formula  symmetry  case  theory  remark  result
Sr₃P₆O₆N₈  P3̄  -  r2SCAN  -  electron Fröhlich parameter α_e 3.05; electron polaron stabilization energy 167 meV; electron polaron mass 1.3 m_0; α_h 5.22; hole polaron stabilization energy 287 meV; average longitudinal optical (LO) phonon energy 52 meV
Fe₂Mn₂Cd₃Li₅Rb₇S₁₄  Cm  -  r²SCAN+rVV10  -  net magnetization 0.00 μB/atom
Zn (0001) deposited on MgTiO₃ (101̄4) (ilmenite structure)  -  -  r²SCAN+rVV10 with HSE06 band edges  -  n-type SBH 0.90 eV
MgCsRbBrCl₃  I4mm  (001) biaxial strain, ε = +2%  HSE06  -  length of lattice vector a 5.189 Å; c lattice constant 17.10 Å; ρ 3.093 g/cc; mean distance to the closest neighbouring atom 2.826 Å; shortest Mg nearest-neighbour distance 2.449 Å; maximum first-shell Mg–neighbour separation r_max 2.670 Å
B2 PdAl  Pm-3m  -  r2SCAN  -  net magnetization 0.00 μB/atom
Tl₂MgSiTe₄  I4̄2m  [100] axis strained uniaxially by -3%  PBEsol  -  total energy per atom referenced to zero strain 2.508 meV per atom; uniaxial normal stress (compression negative) -0.904 GPa
Al₉Zn₂Ca₃  Immm  -  r2SCAN  -  imaginary part of the interband dielectric function at 3 eV 18; imaginary part of the interband dielectric function at 5 eV 4.2
SmOF  R-3m  O vacancy  r²SCAN with HSE06 band edges  further charges may be stable; 4f levels left out  (2+/1+) defect level above the top of the valence band 3.77 eV; (2+/1+) defect level below the bottom of the conduction band 2.47 eV; (1+/0) defect level above the top of the valence band 4.52 eV; (1+/0) defect level below the bottom of the conduction band 1.72 eV; (0/1−) defect level above the top of the valence band 5.54 eV; (0/1−) defect level below the bottom of the conduction band 0.70 eV
AlIn₃AsSb₃  P3m1  -  mBEEF  -  formation energy -0.23 eV atom⁻¹
K3PuV2O8  C2/m  -  r²SCAN+U  -  on-site magnetic moment m_Pu 4.37 Bohr magnetons; on-site magnetic moment m_V 0.04 Bohr magnetons
Tl₂CsSb  Cmcm  -  HSE06  -  theoretical band gap in the presence of spin-orbit coupling 0.00 eV
P6/mmm MgB2(10-11) on Pm-3m Ni3Ge(111)  -  -  r²SCAN+rVV10  -  W_sep 3.38 J m-2; shortest interatomic distance across the interface 2.04 Å; ΔΦ (MgB₂ relative to Ni₃Ge) -1.48 eV
VN  I41md  at 600 K  r2SCAN  -  phonon thermal conductivity (κ_ph) 55 W m-1 K-1; lattice thermal conductivity without isotope scattering 55 W m-1 K-1; lattice thermal conductivity at a crystallite size of 100 nm 37 W m-1 K-1; lattice component of thermal diffusivity 13 mm²/s; heat capacity at constant volume (C_v) 4.36 MJ/(m³ K); C_v-weighted anharmonic phonon linewidth as % of frequency 0.40
Ti₁₁Sb₅  I422  -  r2SCAN  -  electronic density of states N(E_F) with SO coupling 0.90 per eV per atom
Au₄Pd₂Y  I4/mmm  -  r2SCAN  metallic, and in good metals electrons carry most of the heat  bulk modulus divided by modulus of rigidity 4.03; longitudinal sound velocity 3.66 km/s; transverse sound velocity 1.58 km/s; average sound speed v_avg 1.79 km/s; Debye temperature T_D 202 K; minimum lattice thermal conductivity 0.54 W m-1 K-1
BaAuHF₆  P1̄  -  r²SCAN shifted to the HSE06 gap  -  RI at 589 nm (37° from the c axis) 1.47; n (λ = 589 nm, E at 47° to b) 1.64; n (λ = 589 nm, E at 49° to b) 1.67
Al₂InAs₃  Pmn2₁  (100)-oriented surface, 8.2 Å slab  HSE06  -  mean distance to the closest neighbouring atom 2.468 Å; extent of the slab's atomic coordinates along the surface normal 6.950 Å; shortest nearest-neighbor distance 2.426 Å
Ni2FeAl  I4/mmm  -  r2SCAN  -  V_zz at the Al nucleus 0.31 ×10²¹ V/m²; quadrupole asymmetry parameter for aluminum 0.00; Al NQCC (absolute value) 1.10 MHz; highest ν_NQR(Al) 0.330 MHz
ZnY₃Mg₃Si₂  P6̄2m  -  PET-OMat-S (machine-learned potential)  -  cell volume per atom 21.7 Å³/atom
AlYO₃  Pmc2₁  -  r²SCAN shifted to the HSE06 gap  -  threshold energy for direct absorption of 1 per micrometer 6.53 eV; theoretical offset of the absorption onset above the band gap 0.46 eV; threshold energy for direct absorption of 10 per micrometer 6.90 eV; direct-transition absorption coefficient α(589 nm) 0.00 per μm; ideal solar conversion efficiency of a 0.5 micron thick PV cell without phonon-assisted absorption 0.0 %
Sn₂PdNiSr  I4̄m2  -  r2SCAN  -  optical reflectivity R at 450 nm 46 %; optical reflectivity R at 550 nm 47 %; optical reflectivity R at 633 nm 41 %; optical reflectivity R at 650 nm 40 %
HfSiO₄  F4̄3m  [110] axis strained uniaxially by -2.4%  AM05  -  total energy per atom referenced to zero strain 2.722 meV per atom; uniaxial normal stress (compression negative) -1.554 GPa
zinc-blende CdS  F-43m  -  r2SCAN  signs depend on the cell's orientation  r41 (electronic contribution) -2.17 pm/V
InCdAsS  R3m  -  r²SCAN + SOC  The undoped crystal's own electrons and holes change the coefficient by 10 μV/K or more up to 10¹⁸ per cm³ at 600 K and up to 10¹⁹ at 900 K, and the second set's often at heavier doping and lower temperature too. Those values, of which some even have their sign reversed, hang on the gap, and on giving electrons and holes the same relaxation time. r2SCAN usually makes a gap too narrow. HSE06 gives these bands a gap of 0.80 eV  intrinsic a-axis conductivity per unit relaxation time (σ_a/τ) at T = 300 K 0.00011 ×10¹⁸ per Ω m s; intrinsic a-axis conductivity per unit relaxation time (σ_a/τ) at T = 600 K 0.029 ×10¹⁸ per Ω m s; intrinsic a-axis conductivity per unit relaxation time (σ_a/τ) at T = 900 K 0.25 ×10¹⁸ per Ω m s; ratio of c-axis electrical conductivity to relaxation time at 300 K without doping 5.6e-05 ×10¹⁸ per Ω m s; ratio of c-axis electrical conductivity to relaxation time at 600 K without doping 0.018 ×10¹⁸ per Ω m s; ratio of c-axis electrical conductivity to relaxation time at 900 K without doping 0.16 ×10¹⁸ per Ω m s